Simulation summary

DFT-r2SCAN run on LaYPd₄Si₄ (No. 123) finished: states at the Fermi level per eV per atom of its element (La 5d) = 0.63, states at the Fermi level per eV per atom of its element (La 4f) = 0.077, states at the Fermi level per eV per atom of its element (Y 4d) = 0.58, states at the Fermi level per eV per atom of its element (Pd 4d) = 0.32, states at the Fermi level per eV per atom of its element (Si 3p) = 0.35
DFT-r2SCAN run on Hf₂TaNbC₄ (No. 10) finished: states at the Fermi level per eV per atom of its element (Hf 5d) = 0.25, states at the Fermi level per eV per atom of its element (Ta 5d) = 0.47, states at the Fermi level per eV per atom of its element (Nb 4d) = 0.68, states at the Fermi level per eV per atom of its element (C 2p) = 0.17
DFT-r2SCAN run on ZrW₂B₄ (No. 71) finished: states at the Fermi level per eV per atom of its element (Zr 4d) = 0.39, states at the Fermi level per eV per atom of its element (W 5d) = 0.57, states at the Fermi level per eV per atom of its element (B 2p) = 0.088
DFT-r2SCAN run on Ca₂Ru₂B₂C (No. 12) finished: states at the Fermi level per eV per atom of its element (Ca 3d) = 0.45, states at the Fermi level per eV per atom of its element (Ru 4d) = 0.83, states at the Fermi level per eV per atom of its element (B 2p) = 0.35, states at the Fermi level per eV per atom of its element (C 2p) = 0.26
DFT-r2SCAN run on Sc₃RuAl₃Sn₂ (No. 189) finished: states at the Fermi level per eV per atom of its element (Sc 3d) = 0.53, states at the Fermi level per eV per atom of its element (Ru 4d) = 0.17, states at the Fermi level per eV per atom of its element (Al 3p) = 0.11, states at the Fermi level per eV per atom of its element (Sn 5s) = 0.004, states at the Fermi level per eV per atom of its element (Sn 5p) = 0.11
DFT-r2SCAN run on Ta₁₂Sn₃As (No. 47) finished: states at the Fermi level per eV per atom of its element (Ta 5d) = 1.15, states at the Fermi level per eV per atom of its element (Sn 5s) = 0.018, states at the Fermi level per eV per atom of its element (Sn 5p) = 0.16, states at the Fermi level per eV per atom of its element (As 4s) = 0.016, states at the Fermi level per eV per atom of its element (As 4p) = 0.10
DFT-r2SCAN run on MnAu₃In (No. 11) finished: states at the Fermi level per eV per atom of its element (Mn 3d) = 0.26, states at the Fermi level per eV per atom of its element (Au 5d) = 0.059, states at the Fermi level per eV per atom of its element (In 5s) = 0.070, states at the Fermi level per eV per atom of its element (In 5p) = 0.34
DFT-r2SCAN run on Sc5MgZr4 (P4/mmm) finished: states at the Fermi level per eV per atom of its element (Sc 3d) = 0.79, states at the Fermi level per eV per atom of its element (Zr 4d) = 1.04
DFT-r2SCAN run on Ti₆BSe₂ (No. 189) finished: states at the Fermi level per eV per atom of its element (Ti 3d) = 1.05, states at the Fermi level per eV per atom of its element (B 2p) = 0.11, states at the Fermi level per eV per atom of its element (Se 4p) = 0.053
DFT-r2SCAN run on Ti₂NbRu (No. 123) finished: states at the Fermi level per eV per atom of its element (Ti 3d) = 0.85, states at the Fermi level per eV per atom of its element (Nb 4d) = 0.83, states at the Fermi level per eV per atom of its element (Ru 4d) = 0.21
DFT-r2SCAN run on LaAg₄In₈ (No. 139) finished: states at the Fermi level per eV per atom of its element (La 5d) = 0.69, states at the Fermi level per eV per atom of its element (La 4f) = 0.20, states at the Fermi level per eV per atom of its element (Ag 4d) = 0.054, states at the Fermi level per eV per atom of its element (In 5s) = 0.13, states at the Fermi level per eV per atom of its element (In 5p) = 0.26
DFT-r2SCAN run on Sc₂IrAuGa₄ (No. 38) finished: states at the Fermi level per eV per atom of its element (Sc 3d) = 0.64, states at the Fermi level per eV per atom of its element (Ir 5d) = 0.37, states at the Fermi level per eV per atom of its element (Au 5d) = 0.069, states at the Fermi level per eV per atom of its element (Ga 4s) = 0.020, states at the Fermi level per eV per atom of its element (Ga 4p) = 0.22
DFT-r2SCAN run on LaCuGeN (No. 129) finished: states at the Fermi level per eV per atom of its element (La 5d) = 0.23, states at the Fermi level per eV per atom of its element (La 4f) = 0.061, states at the Fermi level per eV per atom of its element (Cu 3d) = 0.10, states at the Fermi level per eV per atom of its element (Ge 4s) = 0.031, states at the Fermi level per eV per atom of its element (Ge 4p) = 0.27, states at the Fermi level per eV per atom of its element (N 2p) = 0.080
DFT-r2SCAN run on VPd6Cu2 (C2/m) finished: states at the Fermi level per eV per atom of its element (V 3d) = 1.57, states at the Fermi level per eV per atom of its element (Pd 4d) = 0.53, states at the Fermi level per eV per atom of its element (Cu 3d) = 0.15
DFT-r2SCAN run on La2CoAgIn (P4/mmm) finished: states at the Fermi level per eV per atom of its element (La 5d) = 0.94, states at the Fermi level per eV per atom of its element (La 4f) = 0.084, states at the Fermi level per eV per atom of its element (Co 3d) = 0.64, states at the Fermi level per eV per atom of its element (Ag 4d) = 0.034, states at the Fermi level per eV per atom of its element (In 5s) = 0.009, states at the Fermi level per eV per atom of its element (In 5p) = 0.91
DFT-r2SCAN run on Y₄CoAg (No. 216) finished: states at the Fermi level per eV per atom of its element (Y 4d) = 1.14, states at the Fermi level per eV per atom of its element (Co 3d) = 0.55, states at the Fermi level per eV per atom of its element (Ag 4d) = 0.043